Simulation summary

Calculations on Ni2LaGe2 (I4/mmm, No. 139) with r²SCAN yield an absorption cross section per unit volume of a small sphere in water from 400 to 700 nm of 18 μm²/μm³ and an absorption cross section per unit volume of a small sphere in water from 700 to 1350 nm of 10 μm²/μm³.
With HSE06, we obtain for Al3B2NAs4 (R3m, No. 160) a volume of 16 Å3/atom.
With r2SCAN+rVV10, we obtain for IrSr2SbN (P4/mmm, No. 123) a nitrogen 2p occupation number per atom of 4.2 and a centre of gravity of the occupied N 2p states with respect to the Fermi energy of -4.88 eV.
Calculations on In2Pd3As (Cmcm, No. 63) with r²SCAN yield an electric field gradient (EFG) V_zz at indium nuclei of -9.65 ×10²¹ V/m², an asymmetry parameter η of the In EFG tensor of 0.23, an In quadrupolar coupling constant C_Q (absolute value) of 180 MHz, a position of the highest-frequency peak in the indium NQR spectrum of 29.9 MHz, an electric field gradient (EFG) V_zz at arsenic nuclei of 10.6 ×10²¹ V/m² and an asymmetry parameter η of the As EFG tensor of 0.17.
Calculations on ScCu2Se3 (C2/m, No. 12) with r²SCAN yield an elastic tensor component C11 of 92.3 GPa, an elastic tensor component C12 of 32.6 GPa, an elastic tensor component C13 of 38.8 GPa, an elastic tensor component C22 of 83.0 GPa, an elastic tensor component C23 of 30.5 GPa and an elastic tensor component C33 of 67.4 GPa.
With PBEsol, we obtain for PdCaTe (P-6m2, No. 187) a frequency of the lowest Γ-point optical mode (negative values denote imaginary frequencies) of 43.70 1/cm, a ρ_ph(300 K) in the ab plane of 78.28 μΩ·cm, a phonon-induced electrical resistivity in the c direction at 300 K of 69.15 μΩ·cm, an e-ph coupling constant of 0.309 and a mean free path l_e of conduction electrons at 300 K of 6.846 nm.
With r2SCAN+rVV10 with HSE06 band edges, we obtain for the Fm-3m KF (100)/C2/c BiVO4 (010) heterojunction a VBM of KF relative to BiVO4 of -2.12 eV and a CBM of KF relative to BiVO4 of 3.14 eV.
Calculations on electrons in CdZn7Se8 (F-43m) with r2SCAN + SOC yield a S at carrier concentration 1e+18 cm⁻³ and T = 300 K of -229 μV K⁻¹, a S at carrier concentration 1e+19 cm⁻³ and T = 300 K of -80 μV K⁻¹ and a S at carrier concentration 1e+20 cm⁻³ and T = 300 K of -22 μV K⁻¹.
Calculations on In2Sc6CN (P4/mmm, No. 123) with r²SCAN yield an a-axis lattice constant of 4.507 Å, a c lattice constant of 9.013 Å, a calculated density of 4.766 g/cm^3, a ⟨d_NN⟩ of 2.434 Å, a smallest first-neighbour distance of carbon of 2.253 Å and a longest C bond length in the first coordination shell of 2.266 Å.
With r²SCAN, we obtain for SnAg4Mg2 (Immm, No. 71) an electric field gradient (EFG) V_zz at magnesium nuclei of 0.36 ×10²¹ V/m², an asymmetry parameter η of the Mg EFG tensor of 0.67, a Mg quadrupolar coupling constant C_Q (absolute value) of 1.75 MHz, a position of the highest-frequency peak in the magnesium NQR spectrum of 0.488 MHz, an electric field gradient (EFG) V_zz at tin nuclei of 17.0 ×10²¹ V/m² and an asymmetry parameter η of the Sn EFG tensor of 0.51.
Calculations on C10H9BrN4S (P-1) with HSE06 yield a calculated smallest valence-to-conduction band separation at the same k-point of 3.29 eV and a calculated band-gap energy (incl. SOC) of 3.25 eV.
With r²SCAN, we obtain for a B19 PdTi(001) slab (Pmma, No. 51) (outermost layer Ti, subsurface Pd) a surface energy γ of 1.8 J/m^2.